Computed values

According to DFT-PBEsol, CsCl-type GaRu has a coefficient of linear expansion at 300 K averaged over the three principal axes of 10.42 ppm/K, a Grüneisen parameter at 300 K of 2.384, a heat capacity at constant pressure (300 K) of 49.24 J/(mol K) and an entropy at 298.15 K of 65.94 J/(mol K).
At the DFT-PBEsol level, Ca$_{3}$Ga$_{3}$SnGe$_{2}$H$_{3}$ (R3) shows a coefficient of linear expansion at 300 K averaged over the three principal axes of 16.38 ppm/K, a Grüneisen parameter at 300 K of 1.311, a heat capacity at constant pressure (300 K) of 241.1 J/(mol K) and an entropy at 298.15 K of 338.4 J/(mol K).
At the r²SCAN+D4, harmonic level, Li6AcSb3 (R-3m) shows a r2SCAN first phonon gap ω$_{top}$/ω$_{bottom}$ (no gap = 1) of 1.14, a zero-point energy (r2SCAN) of 38.6 meV/atom, an entropy of lattice vibrations at 298 K at the r2SCAN level of 312 J/(mol K) and a constant-volume heat capacity at 298 K (r2SCAN, harmonic approximation) of 225 J/(mol K).
At the PET-OMAD-S (machine-learned potential) level, BaAlSiH (P3m1) shows an entropy at 298.15 K of 98.12 J/(mol K).
At the a learned potential, quasi-harmonic to first order, at constant pressure, on a structure that the potential relaxed and DFT didn't level, La$_{5}$Ru$_{3}$Al$_{2}$ (I2$_{1}$3) shows a heat capacity at constant pressure at 300 K by a learned potential of 242 J/(mol K).
According to PBEsol, quasi-harmonic to first order, at constant pressure, with the electrons' part, if any, MgV$_{2}$CN$_{2}$ (P$\bar{3}$m1) has an isobaric heat capacity C$_{p}$ at 300 K (PBEsol) of 109.8 J/(mol K).
According to r²SCAN+D4, harmonic, at constant volume, Ta$_{2}$O$_{3}$Cl$_{4}$ (C2/m) has a constant-volume heat capacity at 298 K (r2SCAN, harmonic approximation) of 189.9 J/(mol K).
At the PET-OMAD-S (machine-learned potential) level, VZn3 (Pm-3m) (at 4 GPa) shows a lowest zone-centre optic mode frequency (negative when imaginary) of 167.6 1/cm, a coefficient of linear expansion at 300 K averaged over the three principal axes of 11.24 ppm/K, a Grüneisen parameter at 300 K of 1.606, a heat capacity at constant pressure (300 K) of 94.28 J/(mol K) and an entropy at 298.15 K of 118.88 J/(mol K).
At the PET-OMAD-S (machine-learned potential) level, In$_{2}$GaN$_{3}$ (P$\bar{3}$m1) shows a lowest zone-centre optic mode frequency (negative when imaginary) of 107.6 1/cm, a coefficient of linear expansion at 300 K averaged over the three principal axes of 14.69 ppm/K, a linear thermal expansion coefficient perpendicular to the c axis at 300 K of 15.12 ppm/K, a linear expansion coefficient α$_{∥c}$ at 300 K of 13.82 ppm/K, a Grüneisen parameter at 300 K of 2.621 and a heat capacity at constant pressure (300 K) of 131.40 J/(mol K).
At the PET-OMAD-S (machine-learned potential) level, ordered Mg$_{0.5}$Zn$_{0.5}$O (Cm) shows a coefficient of linear expansion at 300 K averaged over the three principal axes of 3.401 ppm/K, a Grüneisen parameter at 300 K of 0.484, a heat capacity at constant pressure (300 K) of 38.72 J/(mol K) and an entropy at 298.15 K of 38.50 J/(mol K).
At the DFT-PBEsol level, B2 rhodium aluminide (RhAl) (Pm$\bar{3}$m) (at 3 GPa) shows a coefficient of linear expansion at 300 K averaged over the three principal axes of 7.961 ppm/K, a Grüneisen parameter at 300 K of 1.901, a heat capacity at constant pressure (300 K) of 45.06 J/(mol K) and an entropy at 298.15 K of 48.94 J/(mol K).
At the PET-OMat, harmonic (on a structure that the potential relaxed and DFT didn't) level, Rb$_{2}$MnBr$_{5}$ (P4/mmm) shows an upper-to-lower edge frequency ratio of the lowest phonon band gap (machine-learning potential, 1 if no gap) of 1.23, a vibrational zero-point energy calculated with a machine learning force field of 15.6 meV/atom, a vibrational entropy at 298 K from a machine-learning potential of 430.4 J/(mol K) and a harmonic phonon heat capacity at 298 K calculated with a machine-learned potential of 195.2 J/(mol K).
According to harmonic phonons (r²SCAN, with PBEsol's Born charges), CuGaF$_{6}$ (R$\bar{3}$) has a r2SCAN first phonon gap ω$_{top}$/ω$_{bottom}$ (no gap = 1) of 1.08, a highest phonon frequency calculated with r2SCAN of 637 1/cm, a r2SCAN frequency of the lowest optical mode at Γ (negative values denote imaginary frequencies) of 162 1/cm and a constant-volume heat capacity at 298 K (r2SCAN, harmonic approximation) of 161.6 J/(mol K).
According to DFT-PBEsol, Na3As-type lithium phosphide (Li3P) has a lowest zone-centre optic mode frequency (negative when imaginary) of 132.0 1/cm, a coefficient of linear expansion at 300 K averaged over the three principal axes of 21.16 ppm/K, a linear thermal expansion coefficient perpendicular to the c axis at 300 K of 23.56 ppm/K, a linear expansion coefficient α$_{∥c}$ at 300 K of 16.37 ppm/K, a Grüneisen parameter at 300 K of 1.100 and a heat capacity at constant pressure (300 K) of 84.08 J/(mol K).
According to PBEsol, harmonic, LiTcB$_{4}$ (Immm) has an ω$_{upper}$/ω$_{lower}$ for the first phonon band gap (PBEsol, 1 if none) of 1.28, a ZPE (PBEsol) of 97.4 meV/atom, a S$_{vib}$ (298 K, PBEsol) of 67.2 J/(mol K) and a harmonic lattice specific heat at 298 K computed with the PBEsol functional of 91.2 J/(mol K).
At the a learned potential, harmonic, at constant volume, on a structure that the potential relaxed and DFT didn't level, Hf$_{3}$Ni$_{3}$Sb$_{4}$ (I$\bar{4}$3d) (element: Sb) shows a harmonic phonon heat capacity at 298 K calculated with a machine-learned potential of 236 J/(mol K).
According to PBEsol, harmonic, Ra2SrAg3Sb3 (P6322) (element: Sr) has an ω$_{upper}$/ω$_{lower}$ for the first phonon band gap (PBEsol, 1 if none) of 1.16, a ZPE (PBEsol) of 16.1 meV/atom, a S$_{vib}$ (298 K, PBEsol) of 443.7 J/(mol K), a harmonic lattice specific heat at 298 K computed with the PBEsol functional of 220.5 J/(mol K), a normalized first moment of the Sr partial phonon DOS (PBEsol) of 78 1/cm and a Sr RMS thermal displacement per Cartesian direction at 298 K from PBEsol of 0.128 Å.
According to r²SCAN, harmonic, at constant volume, LaCu3Al2 (Cmmm) has a constant-volume heat capacity at 298 K (r2SCAN, harmonic approximation) of 140.4 J/(mol K).
According to PBEsol, quasi-harmonic to first order, at constant pressure, Li$_{2}$LaPd$_{2}$ (I4/mmm) has an isobaric heat capacity C$_{p}$ at 300 K (PBEsol) of 119.0 J/(mol K).
According to PET-OMAD-S (machine-learned potential), zinc blende boron phosphide (BP) has a coefficient of linear expansion at 300 K averaged over the three principal axes of 2.765 ppm/K, a Grüneisen parameter at 300 K of 0.610, a heat capacity at constant pressure (300 K) of 30.26 J/(mol K) and an entropy at 298.15 K of 21.52 J/(mol K). Experiment gives it a linear thermal expansion coefficient of 3.65 10⁻⁶/K (zincblende), a heat capacity of 29.6 J/(mol K) (cubic) and a standard entropy of 27 J/(mol K).
At the r²SCAN, harmonic level, stannite Cu$_{2}$HgSnSe$_{4}$ (I$\bar{4}$2m) (element: Cu) shows a r2SCAN first phonon gap ω$_{top}$/ω$_{bottom}$ (no gap = 1) of 1.14, a zero-point energy (r2SCAN) of 23.7 meV/atom, an entropy of lattice vibrations at 298 K at the r2SCAN level of 335.2 J/(mol K), a centroid of the Cu-projected phonon DOS calculated with r2SCAN of 114 1/cm, a mean force constant of Cu (r2SCAN) of 58 N/m and a single-axis r.m.s. atomic displacement √⟨u²⟩ of Cu at T = 0 K (r2SCAN meta-GGA) of 0.0553 Å.
At the PET-OMAD-S (machine-learned potential) level, CaAuSb (F$\bar{4}$3m) shows a lowest zone-centre optic mode frequency (negative when imaginary) of 105.7 1/cm, a coefficient of linear expansion at 300 K averaged over the three principal axes of 15.57 ppm/K, a Grüneisen parameter at 300 K of 1.811, a heat capacity at constant pressure (300 K) of 74.04 J/(mol K) and an entropy at 298.15 K of 125.10 J/(mol K).
At the PBEsol, quasi-harmonic to first order, at constant pressure level, L12 scandium trialuminide (ScAl3) shows an isobaric heat capacity C$_{p}$ at 300 K (PBEsol) of 91.6 J/(mol K).
According to DFT-PBEsol, ordered Si$_{0.75}$Ge$_{0.25}$O$_{2}$ (Immm) has a coefficient of linear expansion at 300 K averaged over the three principal axes of 4.754 ppm/K, a Grüneisen parameter at 300 K of 1.267, a heat capacity at constant pressure (300 K) of 45.21 J/(mol K) and an entropy at 298.15 K of 29.319 J/(mol K).